Computed values

1. CuTiTe2 (space group P21/m): r2SCAN meta-GGA plasma energy 1.07 eV, r.m.s. Fermi speed 2.40 ×10⁵ m/s, interconnect figure of merit ρλ 115 ×10⁻¹⁶ Ω m², minimum plasma frequency 0.78 eV, maximum plasma frequency 1.40 eV, product of resistivity and electron mean free path along the most favourable axis 75.9 ×10⁻¹⁶ Ω m²
2. Y2Pd2Cu15 (space group No. 166): r2SCAN meta-GGA imaginary dielectric function ε2 (interband only) at 0.5 eV 140, imaginary dielectric function ε2 (interband only) at 0.75 eV 59, imaginary dielectric function ε2 (interband only) at 1 eV 39, imaginary dielectric function ε2 (interband only) at 1.25 eV 24, imaginary dielectric function ε2 (interband only) at 1.5 eV 15, imaginary dielectric function ε2 (interband only) at 2 eV 15
3. SrNi2Fe(PO4)3 (space group No. 74), temperature: 600 K: r²SCAN+U median mean free path of heat-carrying phonons 19 nm, median velocity of the phonons responsible for heat conduction 3.4 km s⁻¹, median lifetime of heat-carrying phonons 4.6 ps
4. Ni2PdPtTe6 (space group No. 146): r2SCAN meta-GGA ρλ product along the least favorable axis 27.9 ×10⁻¹⁶ Ω m², transport spin polarization Pt 6 %